{"compound": "Ru5AgCo", "space_group": "R3m", "method": "SevenNet-0 (machine-learned potential)", "unit cell volume (hexagonal axes) [Å³]": 295.2, "number of formula units Z": 3}
{"compound": "AlB3As4", "space_group": "C2/m", "method": "PBE+D3(BJ)", "unit cell volume [Å³]": 490.8, "number of atoms in the cell": 32}
{"compound": "cubic perovskite cesium strontium fluoride", "method": "DFT (PBEsol)", "unit cell volume (Z = 1) [Å³]": 106.8}
{"compound": "Sn2Co6Mn3Sb", "space_group": "Immm", "method": "DFT (r2SCAN)", "unit cell volume [Å³]": 316.6, "number of formula units Z": 2}
{"compound": "RuLu2LiO6", "space_group": "P21/c", "method": "DFT (r2SCAN)", "unit cell volume (Z = 2) [Å³]": 217.6}
{"compound": "ReMnCr2Sc4C2Si4", "space_group": "P1", "method": "SevenNet-l3i5 (machine-learned potential)", "unit cell volume (Z = 1) [Å³]": 205.2, "volume per atom [Å³]": 14.66}
{"compound": "AlB3N4", "space_group": "P3m1", "method": "DFT (PBE)", "unit cell volume (8 atoms) [Å³]": 56.88, "volume per atom [Å³]": 7.110}
{"compound": "rock-salt strontia", "method": "rev-vdW-DF2", "unit cell volume [Å³]": 137.8, "number of atoms in the cell": 8}